DFT results

## ScV2MoC3H [R3m]
linear response in r²SCAN results
λ: 1.01

## Fe13Pt3 [Amm2]
r²SCAN results
Pt spin moment magnitude (with SOC): 0.54 Bohr magnetons
total spin magnetic moment with spin-orbit coupling: 38.65 μB per formula unit